Computed values

Ba₄Pd₄Li₃AgZn₄ [R3m] | hybrid DFT (HSE06) | cell volume (hexagonal axes) 1209 Å³ | number of formula units Z 3
AuCuZn₄ [C2/m] | DFT (PBEsol) | cell volume (Z = 2) 165.9 Å³ | volume per atom 13.82 Å³
VRuPt₃ [C2/m] | DFT (r2SCAN) | cell volume 289.0 Å³ | number of formula units Z 4 | volume per atom 14.45 Å³
Ag₄Sn [I4/m] | PET-OMat-S (machine-learned potential) | cell volume (10 atoms) 190.8 Å³
In₂MnMoO₆ [R3] | PET-OMat-S (machine-learned potential) | cell volume (hexagonal axes) 381.8 Å³ | number of formula units Z 3 | volume per atom 12.73 Å³
La₂Ag₂O₅ [C2/m] | DFT (PBEsol) | cell volume (Z = 2) 267.2 Å³ | volume per atom 14.85 Å³
BaHfPb₂O₆ [P4mm] | PBEsol0 | cell volume 145.2 Å³ | number of formula units Z 1 | volume per atom 14.52 Å³
Na₂YBiTeSe₃ [Pm] | PET-MAD-S 1.6 (machine-learned potential) | cell volume (Z = 1) 223.4 Å³ | volume per atom 27.92 Å³
HfSn₂SiO₈ [Immm] | DFT (r2SCAN) | cell volume (24 atoms) 267.2 Å³ | volume per atom 11.13 Å³
RbKCdO₂ [I4mm] | DFT (PBEsol) | cell volume (10 atoms) 224.9 Å³
lanthanum orthoantimonate [C2/c] | DFT (r2SCAN) | cell volume 335.2 Å³ | number of atoms in the cell 24
Li6TeO6 [R-3] | DFT (r2SCAN) | cell volume (hexagonal axes, 39 atoms) 375.2 Å³
Ba₃P₃O₁₀Cl [Pca2₁] | vdW-DF3-opt2 | cell volume 1120 Å³ | number of atoms in the cell 68
RbInO [Cmcm] | DFT (r2SCAN) | cell volume (Z = 4) 265.9 Å³
Ac2HfN2S2 [I4/mmm] | hybrid DFT (HSE06) | cell volume (Z = 2) 279.1 Å³
Pt2Si [P63/mmc] | SevenNet-0 (machine-learned potential) (remark: doubtful: it relaxed to a cell whose proportions differ from the given one's by over 8%) | cell volume 88.74 Å³ | number of atoms in the cell 6 | volume per atom 14.79 Å³